Cs2Te3 (cesium telluride) [#36] by r²SCAN, from the elastic constants -> longitudinal elastic wave velocity of the polycrystalline aggregate 2.06 km/s, polycrystalline transverse sound velocity 1.19 km/s, Debye temperature (T_D) derived from the elastic tensor 108 K